According to r2SCAN+rVV10, Sr$_4$TlSb$_3$O in I4/mcm has a R(450 nm) of 36 %, a R(550 nm) of 35 %, a R(633 nm) of 42 % and a R(650 nm) of 43 %.
According to HSE06, a (001)-oriented MgZnSn$_2$As$_4$ surface in I$\bar{4}$ (top layer a half layer of As, then ZnSn, from the bulk band edges) has a conduction band minimum below the vacuum level of 4.42 eV.
According to r2SCAN, CrNi2Pd in P4/mmm has a mean Bader charge on chromium atoms of 0.91 e, a mean Bader charge on nickel atoms of -0.14 e and a mean Bader charge on palladium atoms of -0.64 e.
According to r2SCAN, Nb$_{14}$S$_5$ in Pnma has a net magnetic moment μ of 0.00 μB/atom.
According to PBEsol, La$_2$Ni$_4$CoSi$_3$ in P$\bar{4}$m2 has a cell volume per atom of 15.6 Å^3/atom.
At the r2SCAN+U level, LiFe$_2$O$_2$(BO$_3$) in Pbam shows a cell volume per atom of 9.4 Å^3/atom.
According to r2SCAN, HfCo6Si4 in P-6m2 has a shear modulus G of 119 GPa, a Young's modulus of 301 GPa, a Poisson ratio of 0.27, a ρ$_{calc}$ of 8.36 g cm⁻³, a modulus of hydrostatic compression of 217 GPa and a universal anisotropy factor A$_U$ of 0.08.
At the HISS level, Sr$_2$AuO$_4$ in I4/mmm (lattice parameters set to Sr$_2$CuO$_4$ values) shows a lowest ω$_{opt}$(Γ) (< 0 if imaginary) of 131.3 cm^-1.
According to r2SCAN, potassium yttrium carbonate (KY(CO$_3$)$_2$) in C2/c has a 44 component of the elastic stiffness tensor in Voigt notation of 14.6 GPa, a 55 component of the elastic stiffness tensor in Voigt notation of 27.1 GPa, a 66 component of the elastic stiffness tensor in Voigt notation of 68.7 GPa, a 15 component of the elastic stiffness tensor in Voigt notation of 6.2 GPa, a 25 component of the elastic stiffness tensor in Voigt notation of -7.4 GPa and a 35 component of the elastic stiffness tensor in Voigt notation of 4.9 GPa.
According to r2SCAN, the (110) surface of In in Fm-3m (ending in In over In) has a work function Φ of 4.01 eV. Measurements on In (tetragonal, I4/mmm) find a work function of 4.12 eV.
According to mBEEF, ScZrRh$_2$ in Fm$\bar{3}$m has a cell volume per atom of 17.1 Å^3/atom.
At the r2SCAN level, Pd$_{14}$AlSn in P4/mmm (remark: metallic, and in good metals electrons carry most of the heat) shows a K/μ of 3.96, a longitudinal elastic wave velocity (v$_l$) of 4.62 km s⁻¹, a speed of sound (transverse waves) of 2.01 km s⁻¹, an average acoustic velocity of 2.27 km s⁻¹, a Θ$_D$ of 273 K and a minimum lattice thermal conductivity of 0.79 W/(m K).
At the r2SCAN with HSE06 band edges level, W on Ta's site in Ta2Pt3Se8 in Pbam (in the growth that favours it most) (remark: further charges may be stable) shows a defect formation energy with E$_F$ halfway between the VBM and CBM of 0.54 eV.
According to r2SCAN + spin-orbit coupling, holes in lutetium tritelluride (LuTe$_3$) in Cmcm (remark: The undoped crystal's own electrons and holes change the coefficient by 10 μV/K or more up to 10²⁰ per cm³ at 300 K, up to 10²¹ at 600 K and up to 10²¹ at 900 K, and the second set's often at heavier doping and lower temperature too. Those values, of which some even have their sign reversed, hang on the overlap, and on giving electrons and holes the same relaxation time. r2SCAN can close a real gap) has a Seebeck coefficient (1e+18 cm⁻³ doping, 300 K) of -4 μV/K and a Seebeck coefficient (1e+19 cm⁻³ doping, 300 K) of -4 μV/K.
According to r2SCAN+rVV10, Imm2 Cu2GeTe3(010) on R-3c Al2O3(0001) (remark: this method failed a lab check: work of separation) has a work of separation of 0.440 J/m2.
According to r2SCAN, Ca2La3Rh2 in C2/m has a CIELAB lightness of 76, an a* value of 3, a b* of 3 and a chroma C* of 4.